First-principles data

| formula | symmetry | theory | Voigt–Reuss–Hill shear modulus [GPa] | modulus of elasticity (Hill average) [GPa] | Poisson's ratio (Voigt–Reuss–Hill average) |
|---|---|---|---|---|---|
| TaNiTe5 | Cmcm | rVV10 | 15.10 | 39.75 | 0.316 |